Calculated properties

| Compound | Symmetry | Case | Theory | Result | experimental value |
|---|---|---|---|---|---|
| Bi₂Ni | C2/m, No. 12 | +2.4% uniaxial strain parallel to [001] | PBEsol+DMFT | Sommerfeld parameter γ 3.726 mJ/(mol K²) | - |
| AlKSiS₄ | I4̄, No. 82 | - | r2SCAN+rVV10 | vibrational entropy S_vib at T = 50 K 23.1 J/(mol K); vibrational entropy S_vib at T = 100 K 64.4 J/(mol K); vibrational entropy S_vib at T = 200 K 136.5 J/(mol K); vibrational entropy S_vib at T = 298 K 192.5 J/(mol K); vibrational entropy S_vib at T = 600 K 303.8 J/(mol K); vibrational entropy S_vib at T = 1000 K 390.6 J/(mol K) | - |
| La2CoNiGe4 | Amm2 | - | r2SCAN meta-GGA | ΔE_hull 0.0 meV atom⁻¹; atomization energy per atom 4.83 eV/atom; DOS at EF 0.33 per eV per atom; γ_bare 6.24 mJ/(mol K²); D_calc 7.35 g/cc | - |
| Tl8Br3Cl4 | C2/m | - | r2SCAN+rVV10 | ΔE_hull 120 meV atom⁻¹; atomization energy per atom 2.81 eV/atom; DOS at EF 0.20 per eV per atom; γ_bare 7.2 mJ/(mol K²); D_calc 6.42 g/cc; formation energy with SOC -0.827 eV/atom | - |
| Sr3CaMnO6 | R-3c | - | r2SCAN+U | constant-volume heat capacity at 50 K 32 J/(mol K); constant-volume heat capacity at 100 K 97 J/(mol K); constant-volume heat capacity at 200 K 185 J/(mol K); constant-volume heat capacity at 298 K 224 J/(mol K); constant-volume heat capacity at 600 K 261 J/(mol K); constant-volume heat capacity at 1000 K 270 J/(mol K) | - |
| AuSc₄GeC | Cmcm, No. 63 | - | r2SCAN meta-GGA | ΔE_hull 81 meV atom⁻¹; atomization energy per atom 5.21 eV/atom; DOS at EF 0.44 per eV per atom; γ_bare 7.35 mJ/(mol K²); D_calc 5.70 g/cc; formation energy with SOC -0.788 eV/atom | - |
| YBiSe3 | P21/m | - | r2SCAN+rVV10 | vibrational entropy S_vib at T = 50 K 35.5 J/(mol K); vibrational entropy S_vib at T = 100 K 89.0 J/(mol K); vibrational entropy S_vib at T = 200 K 163.5 J/(mol K); vibrational entropy S_vib at T = 298 K 211.0 J/(mol K); vibrational entropy S_vib at T = 600 K 296.5 J/(mol K); vibrational entropy S_vib at T = 1000 K 360.0 J/(mol K) | - |
| CrCuGa2 | P4/mmm | - | r2SCAN meta-GGA | ΔE_hull 49 meV atom⁻¹; atomization energy per atom 3.34 eV/atom; DOS at EF 0.33 per eV per atom; γ_bare 3.16 mJ/(mol K²); D_calc 7.69 g/cc | - |
| Al₄Sc₅ | C2/m, No. 12 | - | r2SCAN meta-GGA | ΔE_hull 98 meV atom⁻¹; atomization energy per atom 4.18 eV/atom; DOS at EF 0.76 per eV per atom; γ_bare 16.11 mJ/(mol K²); D_calc 2.85 g/cc | - |
| Ta₂C | P6₃mc, No. 186 | - | r2SCAN, harmonic | ratio of upper to lower edge energy of the lowest-energy phonon gap with the r2SCAN meta-GGA (taken as 1 if gapless) 2.71; zero-point energy (ZPE) calculated with r2SCAN 59.1 meV atom⁻¹; entropy of lattice vibrations at 298 K at the r2SCAN level 72.9 J/(mol K) | Ta2C (α, hexagonal, P-3m1): standard entropy = 81.6 J/(mol K) (298 K) |
| GaSc | Cmcm, No. 63 | - | r2SCAN meta-GGA | constant-volume heat capacity at 50 K 12.2 J/(mol K); constant-volume heat capacity at 100 K 31.4 J/(mol K); constant-volume heat capacity at 200 K 44.0 J/(mol K); constant-volume heat capacity at 298 K 47.0 J/(mol K); constant-volume heat capacity at 600 K 49.2 J/(mol K); constant-volume heat capacity at 1000 K 49.6 J/(mol K) | - |
| Mo2SnS6 | P-3m1 | - | PBEsol+DMFT | Sommerfeld parameter γ 6.336 mJ/(mol K²) | - |